formula & space group & system & method & median mean free path of heat-carrying phonons [nm] & median speed of heat-carrying phonons [km s⁻¹] & thermal-conductivity-weighted median phonon lifetime [ps] \\
\hline
Ca3CuIrO6 & C2/c, No. 15 & temperature: 600 K & r²SCAN & 8.8 & 2.9 & 2.3 \\
Mg2FeTaO6 & R3, No. 146 & temperature: 300 K & r2SCAN+U & 67 & 3.8 & 17 \\
Gd6BiO12 & R-3 & at 600 K & r²SCAN & 20 & 2.7 & 6.8 \\
ScOBr & Pmmn & at 600 K & r2SCAN+rVV10 & 2.5 & 3.1 & 0.93 \\
langasite-type Sr3Ga3NbSi2O14 & - & temperature: 300 K & r²SCAN & 12 & 2.5 & 4.1 \\
beta-Li2SO4 & - & temperature: 300 K & r²SCAN & 36 & 2.9 & 11 \\
ordered CdSnSb0.5P1.5 & C2, No. 5 & temperature: 300 K & r2SCAN+rVV10 & 260 & 2.2 & 110 \\
YFeW2O8 & P-1 & at 300 K & r2SCAN+U & 15 & 2.3 & 6.5 \\
B2SeS2 & I4_1md, No. 109 & temperature: 300 K & r²SCAN & 170 & 3.5 & 42 \\
marcasite-type RuP2 & Pnnm & at 300 K & r²SCAN & 82 & 4.2 & 17 \\
M-NdTaO4 & - & temperature: 600 K & r²SCAN & 6.0 & 2.6 & 2.4 \\
MgBeTe2 & I-42d, No. 122 & temperature: 600 K & r2SCAN+rVV10 & 39 & 2.0 & 19 \\